We ran DFT (r2SCAN) on Y4Cu5Zn3 in Pm, no. 6 and found that its ρλ figure of merit along the worst transport axis is 27.2 ×10⁻¹⁶ Ω m².

We ran r2SCAN+rVV10 with HSE06 band edges on a R-3m NaYS2(10-14)/P63/mmc MoSe2(0001) junction and found that its VBO (NaYS2 relative to MoSe2) is -0.456 eV and its CBO (NaYS2 relative to MoSe2) is 1.32 eV.

When C8H8CoN4O2S2 in P21/c, no. 14 is calculated with r2SCAN+rVV10 shifted to the HSE06 gap, the E_onset (direct absorption, α = 1/μm) is 3.06 eV, the calculated absorption onset relative to the band gap is 0.30 eV, the E_onset (direct absorption, α = 10/μm) is 3.39 eV, the absorption coefficient at 589 nm from direct transitions is 0.00 per μm and the ideal PCE at 0.5 μm absorber thickness (direct transitions only) is 3.9 %.

We ran DFT (r2SCAN) on NbNiAs in Pnma and found that its plasma frequency ωp is 2.1 eV, its rms Fermi velocity √⟨v_F²⟩ is 0.43 ×10⁶ m/s, its logarithmic average phonon frequency ω_log is 17 meV, its Allen–Dynes root-mean-square phonon frequency ω2 is 20 meV, its electron-phonon coupling constant λ times mean square phonon energy is 44 meV² and its energy below which phonons contribute 50% of the EPC constant λ is 18 meV.

When H diffusing interstitially in zinc-blende ZnTe (charge state +1) is calculated with hybrid DFT (HSE06) (remark: this method missed its lab check), the ΔEm for three-dimensional migration is 0.49 eV.

We ran DFT (r2SCAN) on Hf2PdPt3 in Pmc21, no. 26 and found that its mean imaginary part of the interband dielectric function from 800 to 2500 nm is 36.

We ran r2SCAN+rVV10 on Co2PdNb4Se12(40-1) in C2/m, no. 12 (outermost layer a half layer of Se, subsurface Se (out of PdSe2), Se, Co, Nb, Nb, Se, 2 Se, Se, PdSe (out of PdSe2), Se, a half layer of Se and Se) and found that its E_surf is 0.29 J/m2.

When interstitial O in Sr(NO3)2 (strontium nitrate) in Pa-3, no. 205 is calculated with r2SCAN with HSE06 band edges, the zero-phonon line (ZPL) for hole capture at q = -1 is 3.71 eV and the Franck-Condon shift dFC for capture of a hole by a center of charge -1 is 2.93 eV.

We ran DFT (r2SCAN) on Cu2TeS in P-4m2 and found that its Cu–S nearest-neighbor distance is 2.23 Å and its Cu–Te nearest-neighbor distance is 2.55 Å.

When KTaCl6 in C2/c is calculated with r2SCAN+rVV10, the pressure derivative of the band gap is -65.9 meV/GPa, the calculated volumetric deformation potential of the energy gap is 1.11 eV, the calculated volume deformation potential of the minimum direct band gap is 0.61 eV and the hydrostatic bulk modulus is 16.9 GPa.

When MgHfNi2Bi2 in I-42d, no. 122 is calculated with r2SCAN shifted to the HSE06 gap with spin–orbit coupling, the calculated absorption onset relative to the band gap is 0.20 eV, the E_onset (direct absorption, α = 10/μm) is 0.87 eV, the absorption coefficient at 589 nm from direct transitions is 42 per μm and the ideal PCE at 0.5 μm absorber thickness (direct transitions only) is 2.7 %.

When Mg7NiSi4O16 in P-1, no. 2 (at 600 kelvin) is calculated with r2SCAN+U, the median speed of heat-carrying phonons along the lowest-κ direction is 3.1 km/s and the median lifetime of heat-carrying phonons along the direction of lowest thermal conductivity is 3.9 ps.

We ran r2SCAN+rVV10 on ordered Y3AsTe1.5S0.5 in C2/m, no. 12 and found that its plasma frequency is 2.78 eV, its RMS Fermi velocity is 4.78 ×10⁵ m/s, its figure of merit ρ0λ is 32.4 ×10⁻¹⁶ Ω m², its smallest principal plasma frequency is 2.07 eV, its Drude plasma energy (maximum over directions) is 3.24 eV and its product of bulk resistivity and mean free path (ρ0λ) along the optimal axis is 24.9 ×10⁻¹⁶ Ω m².

We ran DFT (r2SCAN) on Hf2Pd2Au in I4/mmm, no. 139 and found that its bulk modulus is 168 GPa.

When ZrMo4 in I4/m, no. 87 is calculated with hybrid DFT (HSE06), the calculated band gap is 0.00 eV.

We ran DFT (r2SCAN) on Hf2CoAl3 in P63/mmc, no. 194 and found that its CIELAB lightness is 78, its color coordinate a* is -1, its yellowness (b*) is 3 and its C*ab is 3.

When Ni2Mn3Ti(PO4)6 in P1 is calculated with r2SCAN+U, the elastic tensor component C45 is 0.2 GPa, the elastic tensor component C46 is 15.8 GPa and the elastic tensor component C56 is 0.2 GPa.

When Sr5As4 in Cmce, no. 64 is calculated with r2SCAN+rVV10, the net spin moment is 0.00 μ_B/atom.

We ran DFT-PBEsol on CaYS2 in P63/mmc, no. 194 and found that its enthalpy of formation is -2.13 eV/atom.

We ran DFT-PBEsol on TaIrSn in F-43m and found that its elastic constant C44 is 86.64 GPa, its ν (Hill average) is 0.323, its longitudinal wave velocity of the polycrystalline aggregate is 4.688 km/s, its vt (polycrystal) is 2.399 km/s and its θD from the mean sound velocity is 297.2 K.

We ran DFT (r2SCAN) on Y3InAl in Cmcm, no. 63 and found that its mean atoms-in-molecules (AIM) charge on In is -1.56 e and its mean atoms-in-molecules (AIM) charge on Al is -1.41 e.

We ran PET-OMat-S (machine-learned potential) on ordered Hf0.8Zr0.2Ir in P4/mmm, no. 123 and found that its Voigt–Reuss–Hill shear modulus is 45.91 GPa, its polycrystalline Young's modulus (Hill) is 127.7 GPa, its elastic constant C11 is 234.2 GPa, its elastic constant C12 is 152.3 GPa, its elastic constant C13 is 185.7 GPa and its elastic constant C33 is 259.1 GPa.

When LiSrC3O3N3 in C2/c, no. 15 is calculated with DFT (r2SCAN), the rms displacement of Li along the a axis at 298 K is 0.119 Å, the b-axis RMS displacement of Li at 298 K is 0.108 Å, the rms thermal displacement of Li atoms parallel to c at 298 K is 0.117 Å, the rms displacement of Sr along the a axis at 298 K is 0.081 Å, the b-axis RMS displacement of Sr at 298 K is 0.093 Å and the rms thermal displacement of Sr atoms parallel to c at 298 K is 0.109 Å.

When Zr3C in R-3m, no. 166 is calculated with DFT (r2SCAN), the density is 6.28 g/cm3, the energy relative to competing phases is 82 meV atom⁻¹, the E_coh is 6.64 eV/atom and the density of states at the Fermi level is 0.86 per eV per atom.